{"formula": "VBaSe4", "sg": "Pna21", "xc": "DFT-r2SCAN", "unit cell volume [Å³]": 1886, "number of atoms in the cell": 72}
{"formula": "Ga2La", "sg": "P6/mmm", "xc": "MACE-MPA-0 (machine-learned potential)", "volume of the conventional unit cell [Å³]": 72.54, "number of atoms in the cell": 3}
{"formula": "Al4P2AsSb", "sg": "R3m", "xc": "PET-OMAD-S (machine-learned potential)", "cell volume (hexagonal axes) [Å³]": 551.3, "number of formula units Z": 3}
{"formula": "Hf2CaBaO6", "sg": "P4/mmm", "xc": "DFT-r2SCAN", "volume of the conventional unit cell [Å³]": 140.8, "number of formula units Z": 1}
{"formula": "VMoS3Se", "sg": "P3m1", "xc": "r²SCAN+D3(BJ)", "unit cell volume (Z = 1) [Å³]": 109.5, "volume per atom [Å³]": 18.25}
{"formula": "SrScCuTe3", "sg": "Cmcm", "xc": "SevenNet-l3i5 (machine-learned potential)", "unit-cell volume [Å³]": 680.4, "number of atoms in the cell": 24}
{"formula": "Hg5S3SeTe", "sg": "R3m", "xc": "DFT-PBEsol", "unit cell volume (hexagonal axes) [Å³]": 837.2, "number of atoms in the cell": 30}
{"formula": "AlGa2N2Sb", "sg": "P3m1", "xc": "PET-OMat-S (machine-learned potential)", "unit cell volume [Å³]": 107.8, "number of atoms in the cell": 6}
{"formula": "RuHfI4Br2", "sg": "C2/m", "xc": "rVV10", "unit cell volume (16 atoms) [Å³]": 535.8}
{"formula": "AlCoCaSrO5", "sg": "P212121", "xc": "DFT-r2SCAN", "unit cell volume [Å³]": 449.6, "number of formula units Z": 4, "volume per atom [Å³]": 12.49}
{"formula": "Cu2MgY3", "sg": "P4/mmm", "xc": "DFT-r2SCAN", "cell volume V (Z = 1) [Å³]": 139.1}
{"formula": "FeCu5Y2Ba4O14", "sg": "Cmmm", "xc": "DFT-r2SCAN", "unit cell volume (52 atoms) [Å³]": 691.6, "volume per atom [Å³]": 13.30}